DFT results

According to r²SCAN+rVV10 with HSE06 band edges, P4132 Ta3Al2C(100) on Fm-3m SrO(100) (remark: this method failed a lab check: a barrier's change between two metals on one substrate) has an electron barrier of 0.684 eV and a hole barrier of 4.09 eV. According to r²SCAN+U, CeTlK₂Cl₆ (space group P2₁/c, No. 14) has a net magnetic moment of 0.10 μB/atom. At the r²SCAN+rVV10 level, SiSe2 (space group Ibam) (-0.75% uniaxial strain along [100]) shows a hole mass (harmonic mean over directions) of 1.471 m_e. At the r²SCAN with HSE06 band edges level, a Zn vacancy (V_Zn) in BaZnBO₃F (space group P6̄, No. 174) shows a unpaired electrons (charge -1) of 1 and a unpaired electrons (charge -2) of 0.00.